First-principles data

Task: estimate the r²SCAN with HSE06 band edges result for Si replacing Sb in BaBiO6Sb (P-31c) (in equilibrium with the host's decomposition products) (remark: further charges may be stable).
Answer: formation energy at the VBM for charge state 0 2.30 eV and formation energy at the VBM for charge state -1 4.23 eV

Q: What does HSE06+SOC give for Se2Th (Pnma)?
A: The intrinsic Seebeck coefficient along the a axis at 600 K is -116 μV K⁻¹, the intrinsic Seebeck coefficient along the a axis at 900 K is -47 μV K⁻¹, the intrinsic Seebeck coefficient along the b axis at 600 K is 136 μV K⁻¹, the intrinsic Seebeck coefficient along the b axis at 900 K is 95 μV K⁻¹, the thermopower S (undoped, c direction, 600 K) is -23 μV K⁻¹ and the thermopower S (undoped, c direction, 900 K) is -74 μV K⁻¹.

Task: estimate the DFT (r2SCAN) result for Ge2Rh3Ti (P6_3/mmc).
Answer: reflectivity at 450 nm 59 %, reflectivity at 550 nm 56 %, reflectivity at 633 nm 54 % and reflectivity at 650 nm 53 %

Task: estimate the r²SCAN, at 300 K with vibrations result for GeLa2Ni4P3 (P4mm).
Answer: r2SCAN volume at 300 K including vibrational effects 16.23 Å³/atom

Q: What does DFT (r2SCAN) give for LaAlSn (P-6m2)?
A: The NN Al–Sn separation is 2.65 angstrom and the NN La–Sn separation is 3.45 angstrom.

Task: estimate the DFT (r2SCAN) result for As2PdSn (C2/m).
Answer: real part of the dielectric function at 633 nm 0.27 and imaginary dielectric function ε2(633 nm) 24

Q: What does r²SCAN+D3 give for amorphous Se-S-Ga-Sb (12.8 at.% S, 8 at.% Ga and 7 at.% Sb, balance Se) (remark: a learned potential made the glass)?
A: The E_form is -0.073 eV per atom.

Task: estimate the r²SCAN+rVV10 result for the (10-1) surface of Ba2SnTe2S2 (P21/m) (ending in Ba over Te, from the bulk band edges).
Answer: conduction band minimum below the vacuum level 3.27 eV

Q: What does perturbation theory (r²SCAN) give for RbZn4P3 (P4/mmm)?
A: The ε∞ (AMSET input) is 8.6.

Q: What does hybrid DFT (HSE06) give for NaCuCl3 (P-1)?
A: The theoretical direct gap Eg^dir is 2.93 eV.

Q: What does DFT (r2SCAN) give for Al2Pd5 (Ibam)?
A: The imaginary part of the interband dielectric function at 3 eV is 11 and the imaginary part of the interband dielectric function at 5 eV is 5.1.

Q: What does DFT (PBEsol) give for CuLuOS (Cmme)?
A: The lowest zone-center optical phonon frequency (negative if imaginary) is -42.85 1/cm.

Task: estimate the G0W0@HSE06 with spin-orbit coupling result for AlBiCdTe (R3m) (start: HSE06).
Answer: E_inv (G0W0, negative for inverted bands) 0.31 eV

Task: estimate the DFT (r2SCAN) result for α-Li2MnS4Sn.
Answer: phonon contribution to the Helmholtz free energy (T = 50 K) 43 meV/atom, phonon contribution to the Helmholtz free energy (T = 100 K) 40 meV/atom, phonon contribution to the Helmholtz free energy (T = 200 K) 25 meV/atom, phonon contribution to the Helmholtz free energy (T = 298 K) 1 meV/atom, phonon contribution to the Helmholtz free energy (T = 600 K) -114 meV/atom and phonon contribution to the Helmholtz free energy (T = 1000 K) -325 meV/atom

Q: What does r²SCAN+rVV10 give for HfTe2 (P6_3mc)?
A: The N_5d(EF) of Hf in states/(eV·Hf atom) is 0.27, the N_5s(EF) of Te in states/(eV·Te atom) is 0.004 and the N_5p(EF) of Te in states/(eV·Te atom) is 0.056.

Task: estimate the DFT (r2SCAN) result for Al3CoY (Pnma).
Answer: formation enthalpy -0.51 eV per atom

Task: estimate the DFT-LDA result for U2PN2 (I4/mmm).
Answer: net magnetic moment μ 0.09 Bohr magnetons per atom

Q: What does r²SCAN+rVV10 give for Ba4IrO6 (R-3c)?
A: The volume per atom is 17.1 Å³/atom.

Task: estimate the DFT (r2SCAN) result for Ge6MgV6 (P6/mmm).
Answer: bare plasma frequency ωpl 2.74 eV, RMS Fermi velocity 3.26 ×10⁵ m/s, resistivity–mean free path product (ρλ) 25.2 ×10⁻¹⁶ Ω m², lowest plasma frequency ωp 2.18 eV, largest principal plasma frequency 2.98 eV and electrical resistivity times electron mean free path (ρ·λ) for transport along the best axis 23.1 ×10⁻¹⁶ Ω m²

Q: What does r²SCAN+rVV10 give for Pm-3m BaZrO3(100) on Pm-3m SrTiO3(100)?
A: The work of interfacial separation is 1.73 J/m^2, the shortest interfacial contact distance is 1.93 angstrom and the dipole potential step across the interface is -0.979 eV.

Task: estimate the r²SCAN with HSE06 band edges result for Si on B's site in MgCoBO4 (Pnma).
Answer: spectral width of the emission at T = 300 K (h⁺ capture, initial q = 0) 0.51 eV

Task: estimate the hybrid DFT (HSE06) result for Ce2K3Se6Tl (C2/m).
Answer: theoretical band gap 1.19 eV

Q: What does DFT (r2SCAN) give for C5Ca4Ni3(0 0 1) (C2/m) (Ca termination above C)?
A: The specific surface energy is 0.94 J/m^2.

Task: estimate the r²SCAN+rVV10 result for TaWS4 (Amm2).
Answer: theoretical band gap 0.00 eV